Calculated properties

At the r²SCAN+D4 level, Ta₅Se₂ in I4/mmm, #139 shows a conventional cell volume (Z = 2) of 266.0 Å³. According to r²SCAN+rVV10, Li3ErCl6 in P321 has a conventional cell volume (Z = 3) of 622.8 Å³ and a volume per atom of 20.76 Å³. At the DFT (PBE) level, Ca₂BiO₂(AsO₄) in Cmc2₁, #36 shows a conventional cell volume (40 atoms) of 610.8 Å³. According to rev-vdW-DF2, Li₄H₃ in P4/mmm, #123 has a conventional cell volume of 66.78 Å³ and a number of formula units Z of 1. According to SevenNet-l3i5 (machine-learned potential), FeRu₂Co₃Ga₆ in C2/m, #12 has a conventional cell volume of 310.3 Å³ and a number of atoms in the cell of 24. At the PET-MAD-S 1.6 (machine-learned potential) level, SiC in P4₂/mnm, #136 shows a conventional cell volume of 86.25 Å³ and a number of atoms in the cell of 8. According to r2SCAN meta-GGA, Hf₅Co₄Zn in P4/mmm, #123 (remark: doubtful) has a conventional cell volume (Z = 1) of 162.7 Å³. According to DFT-LDA, CdIn₂GeSbAs₃ in Cm, #8 has a conventional cell volume of 438.1 Å³, a number of formula units Z of 2 and a volume per atom of 27.38 Å³. At the WC level, CdO in Pm-3m shows a conventional cell volume of 23.90 Å³, a number of atoms in the cell of 2 and a volume per atom of 11.95 Å³. At the r²SCAN+D3(BJ) level, HgI2-type ZnCl₂ shows a conventional cell volume of 140.7 Å³ and a number of atoms in the cell of 6. According to HSE06 hybrid DFT, Li₃LaBi₂ in P3̄m1, #164 has a conventional cell volume (Z = 1) of 145.4 Å³. According to DFT (PBE), ScMgCu₄ in F4̄3m, #216 has a conventional cell volume (Z = 4) of 354.2 Å³.